Simulation summary

## Mn2Hf3S8 (C2/m)
r2SCAN results
largest spin moment within a sphere: 4.23 μB

## Sr2Mn(OH)6 (P21/c)
r2SCAN+U results
largest spin moment within a sphere: 4.20 μB
mean spin splitting in the top 1 eV of filled states: 0.006 eV
mean spin splitting in the bottom 1 eV of empty states: 0.026 eV
best other order less best altermagnet: 0.1 meV per magnetic atom